Nb2AlC on an α-Ga2O3(0001) substrate by DFT (r2SCAN) -> interface energy -2.21 J/m²
ZnAl2Se4 (I-4) by WC -> calculated smallest direct gap 2.148 eV [lab value: band gap 3.5 eV (single crystal, 298 K)]
hexagonal Ba3HfRu2O9 (P63/mmc) by DFT (r2SCAN) -> quadrupole coupling size (Ru) 112 MHz, highest NQR line (Ru) 33.5 MHz
Rb3BS3 (P21/c) by r2SCAN+rVV10 -> shear modulus 9 GPa, Young's modulus 22 GPa
tetragonal RuVO5 (P4/n) by r2SCAN+rVV10 -> volume 12 Å³ per atom
orthorhombic La3Rh4Ge4 (Immm), neutral La-site vacancy, site 4j at 0.5 0 0.36, La-rich by DFT (r2SCAN) -> unrelaxed formation energy 4.48 eV, change of net moment 0.0 μB
monoclinic Ga7BN8 (Cm), N-site vacancy, site 4b at 0.08 0.28 0.53 by hybrid DFT (HSE06) (remark: further charges may be stable) -> emission width at 300 K (electron capture at charge +2) 0.60 eV
CoRu2B2 (P4/mbm) by DFT (r2SCAN) -> largest spin moment within a sphere 1.17 μB, best other order less best altermagnet -4.4 meV per magnetic atom